Computed values

Task: estimate the LAK result for body-centered cubic tantalum.
Answer: cell volume V (2 atoms) 37.99 Å³

Q: What does r²SCAN give for NaSr₂Zn₂N₃ in #139?
A: The cell volume V (Z = 2) is 257.0 Å³.

Q: What does GGA-PBEsol give for Zn3S2Te in P63mc?
A: The cell volume V is 263.4 Å³ and the number of atoms in the cell is 12.

Q: What does PET-OMat-S (machine-learned potential) give for Cu₅NiSn₂ in #6?
A: The cell volume V (8 atoms) is 112.9 Å³.

Task: estimate the PET-OMat-S (machine-learned potential) result for YSc₄Mn₅ in #123.
Answer: cell volume V 186.2 Å³ and number of formula units Z 1

Task: estimate the PET-OMat-S (machine-learned potential) result for Mn₃GaN (manganese gallium nitride) in #221.
Answer: cell volume V 53.92 Å³, number of atoms in the cell 5 and volume per atom 10.78 Å³

Task: estimate the r²SCAN result for La4NiSn2 in P21/m.
Answer: cell volume V 439.5 Å³ and number of formula units Z 2

Q: What does GGA-PBE give for LiMgCo₁₂P₈ in #187?
A: The cell volume V is 248.5 Å³ and the number of formula units Z is 1.